Calculated properties

We ran r²SCAN on Sc3BSe6 in Cmc21 and found that its hole mass (along a) is 0.27 m_e, its hole mass (along c) is 0.98 m_e and its hole mass (along b) is 3.7 m_e.
When K₂PuO₄ in I4/mmm is calculated with r²SCAN, the hole mass (in the ab plane) is 7.7 m_e.
When RbSiAsS₄ in P2₁/m is calculated with r2SCAN+rVV10, the hole mass (at 10° from [10−1]) is 2.4 m_e, the hole mass (along b) is 2.5 m_e and the hole mass (at 11° from [101]) is 2.7 m_e.
We ran r2SCAN+rVV10 on C₁₂H₈BrFO in Cc and found that its hole mass (at 9° from [10−1]) is 3.7 m_e, its hole mass (along b) is 4.5 m_e and its hole mass (at 3° from [101]) is 44 m_e.
We ran r2SCAN+rVV10 on C₁₉H₁₄N₂O₄ in P-1 and found that its hole mass (at 13° from [01−1]) is 5.1 m_e, its hole mass (at 13° from [111]) is 18 m_e and its hole mass (at 31° from the normal to the bc plane) is 46 m_e.
When MgCrN₂ in P6₃/mmc is calculated with r²SCAN, the hole mass (in the ab plane) is 0.99 m_e and the hole mass (along c) is 3.3 m_e.
We ran r2SCAN+rVV10 on SrAl₂SnS₆ in C2/c and found that its hole mass (at 6° from c) is 2.0 m_e, its hole mass (along b) is 2.2 m_e and its hole mass (at 6° from the normal to the bc plane) is 2.4 m_e.
When C₁₈H₃₀O₂ in P-1 is calculated with r2SCAN+rVV10, the hole mass (at 4° from [1−10]) is 1.9 m_e and the hole mass (at 5° from [110]) is 3.3 m_e.
When K₂NiAs₂ in Cmcm is calculated with r2SCAN+rVV10, the hole mass (along c) is 0.50 m_e.
When CuCoPdO₄ in Imma is calculated with r2SCAN+U, the hole mass (along c) is 3.4 m_e, the hole mass (along a) is 5.0 m_e and the hole mass (along b) is 5.5 m_e.
We ran r2SCAN+rVV10 on PbInBr₂Cl in Cmcm and found that its hole mass (along a) is 0.61 m_e, its hole mass (along c) is 1.2 m_e and its hole mass (along b) is 4.1 m_e.
When Li₄PtIrO₆ in C2 is calculated with r²SCAN, the hole mass (at 4° from a) is 3.0 m_e, the hole mass (along b) is 19 m_e and the hole mass (at 4° from the normal to the ab plane) is 30 m_e.
When CsRb2AgS2 in Pnnm is calculated with r2SCAN+rVV10, the hole mass (along b) is 2.9 m_e, the hole mass (along a) is 3.6 m_e and the hole mass (along c) is 9.7 m_e.
We ran r2SCAN+rVV10 on CsH₂Br₃ in C2/c and found that its hole mass (at 8° from the normal to the ab plane) is 1.8 m_e, its hole mass (at 8° from a) is 3.9 m_e and its hole mass (along b) is 5.5 m_e.
We ran r2SCAN+rVV10 on Rb₃Ba₂PaS₆ in C2/m and found that its hole mass (at 3° from a) is 1.7 m_e, its hole mass (along b) is 2.1 m_e and its hole mass (at 3° from the normal to the ab plane) is 14 m_e.
We ran r²SCAN on La20Cu9O40 in P-1 and found that its hole mass (at 4° from [110]) is 2.7 m_e and its hole mass (at 7° from the normal to the ab plane) is 20 m_e.
We ran r2SCAN+rVV10 on C8H10N6O5 in P21 and found that its hole mass (at 12° from [101]) is 3.2 m_e, its hole mass (along b) is 7.0 m_e and its hole mass (at 8° from [10−1]) is 18 m_e.
When LiAlP2Se6 in C2 is calculated with r2SCAN+rVV10, the hole mass (along b) is 0.77 m_e, the hole mass (at 5° from the normal to the bc plane) is 1.3 m_e and the hole mass (at 5° from c) is 3.8 m_e.
When NaInNpBr6 in P-31c is calculated with r2SCAN+rVV10, the hole mass (in the ab plane) is 0.96 m_e and the hole mass (along c) is 0.66 m_e.
When Ag₆Ge₂O₇ in P2₁ is calculated with r²SCAN, the hole mass (along b) is 5.4 m_e, the hole mass (at 2° from the normal to the bc plane) is 6.1 m_e and the hole mass (at 2° from c) is 30 m_e.
When C₇H₅F₂NO₂ in P2₁2₁2₁ is calculated with r2SCAN+rVV10, the hole mass (along a) is 9.5 m_e, the hole mass (along b) is 23 m_e and the hole mass (along c) is 46 m_e.
When GeBr4 in P21/c is calculated with r2SCAN+rVV10, the hole mass (at 7° from the normal to the bc plane) is 4.0 m_e, the hole mass (along b) is 6.4 m_e and the hole mass (at 7° from c) is 8.1 m_e.
When Bi₂AlSe₄Br in C2/m is calculated with r2SCAN+rVV10, the hole mass (along b) is 0.53 m_e, the hole mass (at 6° from [101]) is 0.56 m_e and the hole mass (at 13° from [10−1]) is 2.3 m_e.
When LaCoO3 in C2/c is calculated with r2SCAN+U, the hole mass (at 6° from a) is 1.7 m_e, the hole mass (at 6° from the normal to the ab plane) is 3.4 m_e and the hole mass (along b) is 12 m_e.